Simulation summary

MACE-MPA-0 (machine-learned potential) run on rhombohedral Pb3SSe4Sn2 in R3m finished: unit cell volume (hexagonal axes) = 858.8 Å³, number of formula units Z = 3
r²SCAN+rVV10 run on C20H20N4 in P-1 finished: unit-cell volume = 398.2 Å³, number of atoms in the cell = 44
PBE run on orthorhombic HgMgSe4Zn2 in Pmm2 finished: conventional cell volume = 208.6 Å³, number of formula units Z = 1, volume per atom = 26.07 Å³
HSE06 run on rhombohedral FeTi2V3 in R-3m finished: conventional cell volume (hexagonal axes, Z = 3) = 248.8 Å³
LDA run on orthorhombic PbS2Sn in Amm2 finished: volume of the conventional unit cell (Z = 2) = 187.0 Å³
r²SCANh run on Bi8MnIr7O32 in P1 finished: cell volume = 597.6 Å³, number of atoms in the cell = 48, volume per atom = 12.45 Å³
r²SCAN+rVV10 run on orthorhombic Br2Cs3F in Cmcm finished: cell volume V (Z = 4) = 931.7 Å³
r2SCAN run on rhombohedral Ag2Mg4Rh in R-3m finished: unit cell volume (hexagonal axes, 21 atoms) = 394.0 Å³
r2SCAN run on tetragonal Hf4LiRu5 in P4/mmm finished: unit-cell volume (10 atoms) = 160.4 Å³
PBEsol run on rhombohedral HfS6Se2Sn3 in R-3m finished: cell volume V (hexagonal axes) = 860.2 Å³, number of atoms in the cell = 36
r²SCAN+U run on rhombohedral MoO3Sc in R-3 finished: volume of the conventional unit cell (hexagonal axes) = 357.3 Å³, number of atoms in the cell = 30, volume per atom = 11.91 Å³
HSEsol run on hexagonal SeSn2 in P6_3/mmc finished: unit-cell volume (Z = 2) = 152.2 Å³, volume per atom = 25.36 Å³
r2SCAN run on NaNi2VS4 in P-42m finished: cell volume (Z = 1) = 180.2 Å³
PET-OMAD-S+D3(BJ) (machine-learned potential) run on ScVO4 in Cmcm finished: unit cell volume = 302.8 Å³, number of formula units Z = 4, volume per atom = 12.62 Å³
r²SCAN+rVV10 run on tetragonal Nb2Pd in P4/nmm finished: volume of the conventional unit cell (Z = 2) = 101.0 Å³
PET-OMAD-S (machine-learned potential) run on orthorhombic aluminium antimonide in Cmcm finished: unit-cell volume = 541.1 Å³, number of atoms in the cell = 24
MACE-MPA-0 (machine-learned potential) run on tetragonal FeIr2Mo in P4/mmm finished: unit cell volume (Z = 1) = 55.62 Å³, volume per atom = 13.91 Å³
r2SCAN run on tetragonal tantalum disulphide in P4_2/mnm finished: unit cell volume = 120.9 Å³, number of formula units Z = 2
r2SCAN run on cubic Nb7Ti in Im-3m finished: cell volume (Z = 2) = 286.4 Å³
PBEsol run on NaTl-type LiZn in Fd-3m finished: volume of the unit cell (Z = 8) = 222.1 Å³
PBEsol run on orthorhombic C3Hf2Ti in Immm finished: volume of the conventional unit cell = 138.0 Å³, number of atoms in the cell = 12
AM05 run on tetragonal Cd2Cu2N in P4/mmm (remark: doubtful: it relaxed to a cell whose proportions differ from the given one's by over 8%) finished: unit-cell volume = 74.20 Å³, number of atoms in the cell = 5, volume per atom = 14.84 Å³
SevenNet-l3i5 (machine-learned potential) run on trigonal CdO3SnZn in P-3m1 finished: volume of the unit cell = 159.5 Å³, number of atoms in the cell = 12, volume per atom = 13.29 Å³
r²SCAN+rVV10 run on orthorhombic O2Sr3Te in Immm finished: cell volume V (Z = 2) = 284.3 Å³, volume per atom = 23.69 Å³